r²SCAN predicts that SrGe3S4 in Pm has an average on-site force constant of Sr of 82 N/m, an average on-site force constant of Ge of 102 N/m and an average on-site force constant of S of 99 N/m. r2SCAN+rVV10 predicts that triclinic V₂ZnO₂F₈ in P1̄ has a per-atom electron population of the occupied F(2p) states of 5.6 and a normalized first moment of the occupied F 2p projected density of states about the VBM of -2.25 eV. r²SCAN predicts that hexagonal PtRhZr in P6₃/mmc has an imaginary part of the interband dielectric function at 3 eV of 21 and an imaginary part of the interband dielectric function at 5 eV of 17. r²SCAN gives monoclinic GaRbH₂AsO₄F₃ in C2/c a u_rms(O) along a at 298 K of 0.118 Å, a square root of the b-axis mean-square displacement of O at 298 K of 0.155 Å, an rms vibrational amplitude of oxygen in the c direction at 298 K of 0.159 Å, a u_rms(F) along a at 298 K of 0.113 Å, a square root of the b-axis mean-square displacement of F at 298 K of 0.153 Å and an rms vibrational amplitude of fluorine in the c direction at 298 K of 0.128 Å. r²SCAN predicts that Ca2(SO4)(OH)2 in C2/c has a shear modulus μ of 27.5 GPa, an E of 71.5 GPa, a Poisson's ratio (μ) of 0.30, a crystal density of 2.53 g/cm3, an inverse volume compressibility of 59.5 GPa and a universal elastic anisotropy index of 0.47. r2SCAN+rVV10 gives orthorhombic LaCsTeCl₂ in Cmcm an absolute value of eQV_zz/h at the chlorine nucleus of 3.80 MHz and a highest-frequency Cl NQR line of 1.91 MHz. PET-OMAD-S (machine-learned potential) gives monoclinic Ga₂AuPt₃Mg₄ in C2 (biaxially strained by +3% in the (001) plane, cell otherwise fixed) a lowest zone-centre optic mode frequency (negative when imaginary) of 52.52 cm^-1. r²SCAN predicts that orthorhombic Sc₂Y₅La in Pbam has a net magnetization of 0.0 μ_B/atom.